rhombohedral Os₂Cr₂O₁₁ [R3̄m] by r2SCAN+U+rVV10 -> cell volume V (hexagonal axes) 594.0 Å³, number of formula units Z 3
orthorhombic AlGa₃Sb₃As [Amm2] by DFT-PBE -> unit cell volume 454.1 Å³, number of formula units Z 2
rhombohedral Bi₃S₄ [R3̄m] by DFT (r2SCAN) -> unit-cell volume (hexagonal axes, 21 atoms) 569.5 Å³, volume per atom 27.12 Å³
GaAlP2 [Cm] by PET-MAD-S 1.6 (machine-learned potential) -> cell volume V (16 atoms) 327.1 Å³
wurtzite InSb [P63mc] by hybrid DFT (HSE06) -> cell volume V (4 atoms) 140.1 Å³
tetragonal Hf₂Ge [I4/mcm] by DFT-PBEsol -> conventional cell volume (Z = 4) 226.3 Å³
trigonal Zr₂MnNS₂ [P3̄m1] by r2SCAN+rVV10 -> unit cell volume (6 atoms) 92.94 Å³, volume per atom 15.49 Å³
tetragonal Sn₂Ni₄Ca [I4/mcm] by DFT (r2SCAN) -> conventional cell volume (28 atoms) 455.3 Å³
In5SbSe9 [P31m] by r2SCAN+D3(BJ) -> unit cell volume (Z = 1) 392.2 Å³
cubic RhYbLiSb [F4̄3m] by r2SCAN+rVV10 -> unit cell volume 284.2 Å³, number of formula units Z 4, volume per atom 17.76 Å³
InGaI6 [C2] by rVV10 -> conventional cell volume (16 atoms) 609.9 Å³, volume per atom 38.12 Å³
TaRh6Al5 [Cmmm] by MACE-MPA-0 (machine-learned potential) -> volume of the conventional unit cell 335.9 Å³, number of atoms in the cell 24, volume per atom 13.99 Å³
tetragonal ordered Ga₀.₇₅Al₀.₂₅ [P4/mmm] by DFT-PBE -> volume of the conventional unit cell (4 atoms) 72.42 Å³
MnFe2Ge [I4/mmm] by DFT-PBEsol -> volume of the conventional unit cell (8 atoms) 88.46 Å³
Nowotny–Juza CdLiP by DFT (r2SCAN) -> cell volume 226.1 Å³, number of atoms in the cell 12
monoclinic Ga₂HgSe₂Te₂ [C2] by PET-OMat-S (machine-learned potential) -> volume of the unit cell 427.4 Å³, number of formula units Z 2
BePbSb2 [I-42d] by hybrid DFT (HSE06) -> conventional cell volume (Z = 4) 463.5 Å³, volume per atom 28.97 Å³
trigonal Zr₃Hf₃N [P31m] by DFT (r2SCAN) -> volume of the conventional unit cell (Z = 1) 141.3 Å³
monoclinic YCN [C2/m] by SevenNet-l3i5 (machine-learned potential) -> unit-cell volume (12 atoms) 168.1 Å³, volume per atom 14.01 Å³
bcc tantalum metal by PBEsol, at 300 K with vibrations, on the crystal relaxed again in that -> unit cell volume 35.58 Å³, number of atoms in the cell 2, volume per atom 17.79 Å³
orthorhombic AlMo₃NbTi [Amm2] by DFT (r2SCAN) -> unit cell volume 190.3 Å³, number of atoms in the cell 12
rhombohedral Ni₃K₂S₂ [R3̄m] by DFT (r2SCAN) -> unit-cell volume (hexagonal axes, Z = 3) 492.9 Å³
fcc cobalt metal by DFT-PBE -> unit-cell volume (4 atoms) 43.54 Å³, volume per atom 10.89 Å³
Li4AgInSn2 [R-3m] by DFT-PBE -> unit cell volume (hexagonal axes) 447.1 Å³, number of formula units Z 3, volume per atom 18.63 Å³